Within r2SCAN, TiPd4Cu3 in #229 is found to have an atomic volume of 13.7 A^3/atom.

ZrGe2 (zirconium digermanide) in #63 was studied in r2SCAN, from the Fermi surface, where its average plasma frequency ωp equals 3.48 eV.

Within r2SCAN+rVV10, Sc2Te5O13 in #2 is found to have a highest phonon frequency ω_max of 838 cm⁻¹, a highest Γ-point LO phonon wavenumber of 838 cm⁻¹, a phonon band centre of 343 cm⁻¹, a TD derived from the average phonon frequency of 658 K, a maximum phonon gap of 29 cm⁻¹ and an energy of zero-point lattice vibrations of 63.7 meV/atom.

Vac_Sb[0] (site 1 of 6) in In5Ga2AsSb6 in #1 (28-atom supercell, referenced to the pure elements) was studied in r2SCAN (remark: doubtful), where its ΔEf equals 2.91 eV.

Cu2AsO4 in #141 was studied in r2SCAN+U, where its Cu atomic magnetic moment μ(Cu) equals 0.38 μB and its O atomic magnetic moment μ(O) equals 0.06 μB.

Within r2SCAN, VW3N4 in #44 is found to have an a of 2.840 Å, a b-axis length of 11.25 Å, a unit-cell edge length c of 4.907 Å, a calculated density of 13.95 g cm⁻³, a mean NN distance of 2.140 Å and a minimum distance between any two atoms of 2.129 Å.

Within r2SCAN, Zr5Se8 in #166 is found to have a calculated density of 5.801 g cm⁻³, a mean NN distance of 2.687 Å, an a of 7.560 Å, a unit-cell edge length c of 18.87 Å and a mean separation ⟨d⟩ between selenium and its 3 closest neighbors of 2.703 Å.

Within PBEsol, SrZrO2Te in #99 (remark: doubtful: two programs disagree under PBEsol) is found to have an average lattice thermal conductivity at 300 K of 7.670 W/m-K, a κ_lat ⊥ c at 300 K of 9.375 W/m-K and a directionally averaged lattice thermal conductivity at 300 K without isotope scattering of 7.772 W/m-K.

type-B NiSi2(111)/Si(111) interface with Sn substituted for Si (1.95×10¹⁴ atoms/cm²) was studied in r2SCAN (remark: an idealized interface; this method failed its lab check), where its solute segregation energy ΔE_seg referenced to a bulk-like site in Si equals -0.26 eV, its energy of segregation to the interface from within NiSi2 equals -0.83 eV, its energy to move the dopant from the silicon interior to the NiSi2 interior equals 0.57 eV and its electron Schottky barrier height shift, doped minus undoped equals -0.10 eV.

Within r2SCAN, the (11-20) face of MgGa2N2 in #156 is found to have a surface energy σ of 1.38 J m⁻².

Fe15Rh in #221 was studied in r2SCAN, where its reflectance trough wavelength equals 400 nm and its R_min at the reflectivity dip equals 48 %.

Within r2SCAN, ZnBeTe2 in #122 (carriers: holes, per-atom: 0.1) is found to have a r2SCAN Tc for p-type doping of 0.1 holes per atom of 0.3 K, a r2SCAN superconducting transition temperature from anisotropic theory with 0.1 holes per atom of 0.2 K, a λ (r2SCAN, 0.1 holes/atom) of 0.36 and a r2SCAN ωln for hole doping of 0.1 per atom of 15.6 meV.

Br_i in O66.67Hf33.33 glass (mean across sites) was studied in HSE06 (remark: this method missed its lab check; a learned potential made the glass; only 1 of 6 sites gave a value), where its vertical transition level (-1 → 0) relative to the valence band maximum equals 0.67 eV and its EC − Et, vertical transition -1 → 0 equals 4.96 eV.

Ga on Ti's site next to Mg on Ti's site in rutile TiO2 in P42/mnm was studied in r2SCAN (remark: sensitive to the host's soft mode; Ga_Ti–Mg_Ti(0) may not be converged), where its metastable trap level Et − Ev (0/-1) equals -0.21 eV.

Within r2SCAN+U, Tl4U3PuO12 in #12 is found to have a computed electronic band gap of 1.27 eV.

C4H6N4 in C2/c was studied in r2SCAN+rVV10, where its electron effective mass equals 3.50 mₑ.

TiNbZn4 in #216 (-1.5% (001) biaxial strain) was studied in PBEsol, where its computed electronic band gap equals 0.00 eV.

Within r2SCAN, CmMnAsO in #129 is found to have an electron mass m* in the basal (ab) plane of 2.3 mₑ and an electron effective mass along [001] of 20 mₑ.

Vac_O in Be(H2PO2)2 (beryllium hypophosphite) in #92 (on the 8b lattice site at 0.06, 0.71, 0.97) was studied in HSE06, where its trap level Et − Ev (+2/0) equals 2.63 eV and its trap depth Ec − Et (+2/0) equals 4.89 eV.

Within HSE06, the (010) surface of W2CoNi in C2/m (4.2 Å film) is found to have a density of states within about 0.2 eV of the Fermi energy of 0.464 states/eV per atom, a DOS spin polarization near EF of 13.04 % and a maximum atom-resolved spin moment of 1.974 μB.

Within r2SCAN, CaIrBO5 in P-1 is found to have an ωp of 1.16 eV, an RMS Fermi velocity of 1.67 ×10⁵ m/s, a resistivity–mean free path product (ρλ) of 69.7 ×10⁻¹⁶ Ω m², a minimum plasma frequency of 0.42 eV, a largest intraband plasma frequency of 1.63 eV and a ρ0λ along the best axis of 38.7 ×10⁻¹⁶ Ω m².

Within r2SCAN, F_O in O66.67Sn33.33 glass (arithmetic mean over sites, Fermi level at EV, with respect to molecular F2 and molecular O2) (remark: the same calculation in HSE06 failed its lab check; a learned potential made the glass) is found to have a defect formation enthalpy in charge state +1 of -2.59 eV.

NiPd2AuAl4 in #166 was studied in r2SCAN, where its avg. Bader vol. (Ni) equals 17.1 Å3, its avg. Bader vol. (Pd) equals 22.0 Å3, its avg. Bader vol. (Au) equals 24.9 Å3 and its avg. Bader vol. (Al) equals 6.7 Å3.

Within CCSD(T) embedded in RPA+, diffusion of interstitial As in ordered crystalline IGZO (+3 charge state) (remark: this method missed its lab check) is found to have a migration barrier along [0 1 0] of 1.49 eV.